Simulation summary

- a-IGTO (Sn:In:Ga = 47:40:13): r2SCAN+rVV10 (remark: a learned potential made the glass) vibrational entropy at 300 K 2.49 k_B per atom, vibrational zero-point energy 65.9 meV/atom